{"formula": "MgHfCuZn", "sg": "Imm2, #44", "xc": "rev-vdW-DF2", "remark": "doubtful: the cell isn't fully relaxed", "volume of the conventional unit cell (Z = 2) [Å³]": 133.5}
{"formula": "TaPtS4", "sg": "P2/m", "xc": "PBE+D3(BJ)", "unit cell volume [Å³]": 114.5, "number of atoms in the cell": 6, "volume per atom [Å³]": 19.09}
{"formula": "CeSb", "sg": "Fm-3m", "xc": "DFT-PBEsol", "cell volume V [Å³]": 245.7, "number of atoms in the cell": 8}
{"formula": "BeB2O4", "sg": "Pc", "xc": "DFT (r2SCAN)", "unit cell volume (Z = 2) [Å³]": 98.28}
{"formula": "Sr3Hf2TaO9", "sg": "P-3m1", "xc": "revPBE", "unit cell volume (15 atoms) [Å³]": 213.4}
{"formula": "LuCuO2", "sg": "R-3m, #166", "xc": "MACE-MPA-0 (machine-learned potential)", "unit-cell volume (hexagonal axes) [Å³]": 176.1, "number of atoms in the cell": 12, "volume per atom [Å³]": 14.67}
{"formula": "B2 CoAl", "sg": "Pm-3m", "xc": "DFT-PBEsol", "unit-cell volume (Z = 1) [Å³]": 22.49}
{"formula": "Y2Bi12O14(TeO3)4Te2S", "sg": "Fmm2", "xc": "r2SCAN+rVV10", "unit-cell volume (Z = 4) [Å³]": 3217}
{"formula": "Ca2IrNi", "sg": "R3m, #160", "xc": "vdW-DF2", "unit cell volume (hexagonal axes) [Å³]": 339.5, "number of atoms in the cell": 12}
{"formula": "Rb2Ag2HfSe4", "sg": "C222, #21", "xc": "DFT (r2SCAN)", "volume of the conventional unit cell (Z = 2) [Å³]": 545.9}
{"formula": "L12 YAl3", "sg": "Pm-3m", "xc": "DFT-PBEsol", "unit cell volume [Å³]": 75.10, "number of formula units Z": 1}
{"formula": "LiYP2Se6", "sg": "P-31c, #163", "xc": "HSEsol", "cell volume V [Å³]": 511.0, "number of atoms in the cell": 20}
{"formula": "Ga4SbP3", "sg": "P-43m", "xc": "PET-OMat-S (machine-learned potential)", "unit cell volume [Å³]": 184.0, "number of formula units Z": 1}
{"formula": "Mo2W3N5", "sg": "P-6m2, #187", "xc": "PET-MAD-S 1.6 (machine-learned potential)", "conventional cell volume [Å³]": 101.1, "number of formula units Z": 1, "volume per atom [Å³]": 10.11}
{"formula": "CuAuNiSn2", "sg": "P3m1, #156", "xc": "DFT (r2SCAN)", "unit-cell volume (Z = 1) [Å³]": 87.94, "volume per atom [Å³]": 17.59}
{"formula": "YAl2InN4", "sg": "Pmmm, #47", "xc": "DFT (r2SCAN)", "cell volume (8 atoms) [Å³]": 91.02}